First-principles data

Task: estimate the DFT (r2SCAN) result for Zr5N4 (space group I4/m, #87).
Answer: magnetic moment 0.0 μ_B/atom

Q: What does DFT (r2SCAN) give for Hf2FeCoIr2Ga2 (space group P-4m2, #115)?
A: The magnetic moment is 0.0 μ_B/atom.

Q: What does DFT (PBEsol) give for a neutral Ca-on-In antisite in Ca2InBiN (space group P4/mmm) (30-atom cell, from the pure elements)?
A: The E_form is -2.0 eV.

Task: estimate the r²SCAN+rVV10 shifted to the HSE06 gap result for KCuHgS2 (space group P2/c).
Answer: index of refraction at 25° to the a-axis for a wavelength of 589 nm 2.41, refractive index nb at 589 nm 2.42 and RI at 589 nm (10° from the c axis) 2.61

Task: estimate the RS-DDH result for Mg2Zn8Se2Te5S3 (space group Pm, #6).
Answer: calculated band-gap energy 1.8 eV

Task: estimate the DFT (r2SCAN) result for SrZr3N3S2F (space group Amm2, #38).
Answer: formation energy from the elements -2.1 eV atom⁻¹

Q: What does r²SCAN+rVV10 give for zinc silicate phase II?
A: The G is 44 GPa and the Young's modulus of elasticity is 122 GPa.

Q: What does hybrid DFT (HSE06) give for Be3PoTe2 (space group Imm2, #44)?
A: The calculated Eg^dir is 2.72 eV.